First-principles data

| compound | symmetry | functional | remark | result |
|---|---|---|---|---|
| orthorhombic HfP2 | Pnma | r2SCAN | may be too low, without LO-TO splitting | maximum phonon wavenumber 408 1/cm |
| orthorhombic Sr2Bi2O7 | Imma | r2SCAN | - | maximum phonon wavenumber 688 1/cm; arithmetic mean of the phonon frequencies 293 1/cm; Debye temperature from the mean lattice vibrational frequency 563 K; largest phonon DOS gap 49 1/cm; phonon zero-point energy E_ZP 54.6 meV/atom; specific heat at constant volume at 298 K 0.320 J g⁻¹ K⁻¹ |
| orthorhombic K2ZnTe2 | Ibam | r2SCAN+rVV10 | - | maximum phonon wavenumber 195 1/cm; arithmetic mean of the phonon frequencies 103 1/cm; Debye temperature from the mean lattice vibrational frequency 197 K; largest phonon DOS gap 0 1/cm; phonon zero-point energy E_ZP 19.1 meV/atom; specific heat at constant volume at 298 K 0.305 J g⁻¹ K⁻¹ |
| triclinic VCl5 | P-1 | r2SCAN+rVV10 | - | maximum phonon wavenumber 464 1/cm; highest LO phonon frequency at Γ 462 1/cm; arithmetic mean of the phonon frequencies 197 1/cm; Debye temperature from the mean lattice vibrational frequency 377 K; largest phonon DOS gap 78 1/cm; phonon zero-point energy E_ZP 36.6 meV/atom |
| tetragonal ordered CdSn0.5Si0.5As2 | I-4 | r2SCAN+rVV10 | - | maximum phonon wavenumber 394 1/cm; highest LO phonon frequency at Γ 385 1/cm; arithmetic mean of the phonon frequencies 169 1/cm; Debye temperature from the mean lattice vibrational frequency 325 K; largest phonon DOS gap 125 1/cm; phonon zero-point energy E_ZP 31.5 meV/atom |
| orthorhombic CoFeCrO4 | Imma | r2SCAN+U | - | maximum phonon wavenumber 701 1/cm; arithmetic mean of the phonon frequencies 376 1/cm; Debye temperature from the mean lattice vibrational frequency 722 K; largest phonon DOS gap 0 1/cm; phonon zero-point energy E_ZP 70.0 meV/atom; specific heat at constant volume at 298 K 0.569 J g⁻¹ K⁻¹ |
| tetragonal Pr2Mn2O3Se2 | I4/mmm | r2SCAN | - | maximum phonon wavenumber 545 1/cm; highest LO phonon frequency at Γ 530 1/cm; arithmetic mean of the phonon frequencies 219 1/cm; Debye temperature from the mean lattice vibrational frequency 420 K; largest phonon DOS gap 0 1/cm; phonon zero-point energy E_ZP 40.7 meV/atom |
| cubic AgF | Pm-3m | r2SCAN | may be too low, without LO-TO splitting | maximum phonon wavenumber 297 1/cm |